Computed values

C15 YFe2 (Fd-3m) / MACE-MPA-0 (a learned potential that was trained on PBE), at its own relaxed structure and not DFT's / volume of the unit cell (24 atoms): 391.0 Å³
Co2Cu3 (No. 166) / r2SCAN+rVV10 / volume of the conventional unit cell (hexagonal axes): 165.4 Å³ / number of formula units Z: 3 / volume per atom: 11.02 Å³
BiO2 (C2/c) / BEEF-vdW / unit cell volume: 364.3 Å³ / number of atoms in the cell: 24
brookite (TiO2) / GFN1-xTB (tight binding) / unit cell volume (Z = 8): 230.6 Å³
TlSbP2Se6 (No. 4) / r2SCAN+rVV10 / unit cell volume: 540.6 Å³ / number of formula units Z: 2
YAl (Pm-3m) / PBEsol / cell volume V: 45.22 Å³ / number of formula units Z: 1
ScSe (P-6m2) / MACE-MPA-0 (machine-learned potential) / unit cell volume (Z = 1): 41.50 Å³
HfAl (No. 123) / r2SCAN / unit cell volume: 37.26 Å³ / number of formula units Z: 1
zinc-blende InSb (No. 216) / LDA / cell volume V: 265.3 Å³ / number of atoms in the cell: 8 / volume per atom: 33.16 Å³
fcc Fe (No. 225) / MS-B86bl / unit cell volume: 47.65 Å³ / number of atoms in the cell: 4
SrPb2O2Br2 (No. 2) / rev-vdW-DF2 / unit cell volume (Z = 1): 180.5 Å³ / volume per atom: 25.79 Å³
BiSb3Se2Te4 (Pm) / PBE+D3(BJ) / cell volume: 301.0 Å³ / number of formula units Z: 1